Simulation summary

At the MACE-MPA-0 (machine-learned potential) level, ZrTi3O8 in C222 shows a conventional cell volume of 302.4 Å³, a number of formula units Z of 2 and a volume per atom of 12.60 Å³.
According to r²SCAN+rVV10, CsAgCl3 in I4/mmm has a conventional cell volume (20 atoms) of 537.0 Å³.